DFT results

MgZnO2 [P-3m1], +1% uniaxial strain along [0001]; DFT (r2SCAN); average transverse strain: -0.227 %
Pb₃CdSe₄ [P4/mmm], -4.5% [110] uniaxial strain; DFT (r2SCAN); average transverse strain: 0.578 %
Y₆Ru₄ZnCd [P4/mmm], -0.75% [001] uniaxial strain; DFT (r2SCAN); average transverse strain: 0.199 %
Sn2ZrS4Te2 [P-3m1], -1.5% uniaxial strain along [11-20]; r2SCAN+rVV10; average transverse strain: 0.443 %
AuCu₃Sn₄ [P-3m1], +1% [11-20] uniaxial strain; DFT (r2SCAN); average transverse strain: -0.387 %
niobium gallium carbide MAX phase, -0.5% [0001] uniaxial strain; DFT (r2SCAN); average transverse strain: 0.169 %
wurtzite aluminum nitride [P6₃mc], +1% [0001] uniaxial strain; DFT (r2SCAN); average transverse strain: -0.184 %
Sc₂O₂Se [P-3m1], -3% [0001] uniaxial strain; DFT (r2SCAN); average transverse strain: 0.894 %
CaNiSi2 [P63/mmc], +1% uniaxial strain along [0001]; DFT (r2SCAN); average transverse strain: -0.114 %
bismuth germanate [I4/mmm], +3% [110] uniaxial strain; r2SCAN+D3(BJ); average transverse strain: -1.010 %